DFT results

r²SCAN predicts that Co3Zn (P4/mmm) has a shear modulus μ of 87.4 GPa, an elastic modulus of 225 GPa, a Poisson coefficient of 0.29, a mass density of 8.79 g/cm³, a B of 178 GPa and an elastic anisotropy (universal index) of 1.6.
r²SCAN+rVV10 with HSE06 band edges predicts that ZnGeAs2(110)/AgInS2(110) (remark: not checked against measurements) has a valence band lineup (ZnGeAs2 measured from AgInS2) of 0.98 eV and a conduction band lineup (ZnGeAs2 measured from AgInS2) of 0.55 eV.
r²SCAN gives a self-trapped hole (STH) in LuNbO4 (P2/c) a self-trapping energy EST of 0.40 eV, an energy level above the valence band maximum of 1.68 eV and a lattice deformation energy of 1.28 eV.
r²SCAN+rVV10 gives InGa3S4 (Pnma) a B0 of 31 GPa.
r²SCAN+U and HSE06 gives LiFeSe4O10 (Pnc2) a maximum longitudinal piezoelectric stress coefficient of 0.10 C m⁻², an effective d33 along the optimum direction of 1.1 pC/N, a largest shear piezoelectric strain coefficient of 2.0 pC/N, an abs(dh) of 2.6 pC/N, a max. longitudinal piezo voltage constant g of 10.9 mV m/N and a highest thickness coupling coefficient k_t² of 0.1 %.
r²SCAN predicts that HgRu2O6 (P-31m) has a modulus of the oxygen nuclear quadrupole coupling e²Qq/h of 4.11 MHz and a maximum oxygen nuclear quadrupole resonance (NQR) frequency of 1.21 MHz.
r²SCAN gives Li3Cr2PaSe6 (C2/m) an E_form of -1.26 eV per atom.
GGA-PBEsol predicts that cubic MgTi2O4 has a volume of 10.7 Å3/atom.
r²SCAN predicts that La2Ir4ZnSb3 (P-4m2) has a R(450 nm) of 46 %, a R(550 nm) of 44 %, a R(633 nm) of 46 % and a R(650 nm) of 46 %.
GGA-PBEsol gives TaMo4CN4 (P3m1) a C33 of 809.5 GPa, a C44 of 171.4 GPa, a polycrystalline Poisson's ratio ν (Hill average) of 0.258, a polycrystalline longitudinal sound velocity of 7.970 km s⁻¹, a S-wave velocity of the polycrystalline material of 4.551 km s⁻¹ and a θD from elastic constants of 696.6 K.
r²SCAN predicts that ordered In0.25Ga0.25Al0.5P (P-42m) has a wavenumber of the lowest-lying optical phonon at the Brillouin zone centre (negative if imaginary) of 91.53 cm-1.
MGGAC predicts that hafnon (HfSiO4) ((001) biaxial strain, ε∥ = +3%, ε⊥ = 0) has a theoretical lowest direct band-gap energy E_dir of 5.947 eV.
r²SCAN+rVV10 with HSE06 band edges gives SrP(10-10) with a cubic TaN(100) overlayer (remark: this method failed a lab check: a barrier's change between two metals on one substrate) an electron barrier height of 0.15 eV and a hole barrier height of 0.99 eV.
r²SCAN predicts that Ti5VSb2 (P-4m2) has a mean Ti Bader volume of 13.4 Å3, a mean V Bader volume of 15.9 Å3 and a mean Sb Bader volume of 27.8 Å3.
r²SCAN gives TaP2O7 (Pa-3) a valence band edge splitting ΔEv between spin channels of 4.63 eV and a width of the fully spin-polarized energy window above the CBM of 0.36 eV.
GGA-PBEsol gives CaPd3Ge2 (P63/mmc) an electronic DOS in a window of about ±0.4 eV centered on the Fermi energy of 0.432 states/eV per atom.